Simulation summary

Task: estimate the DFT-HSE06 result for Au2SnGeAs2 [P1].
Answer: mixing enthalpy with respect to C2 AuSnAs and C2 AuGeAs 10.68 meV per atom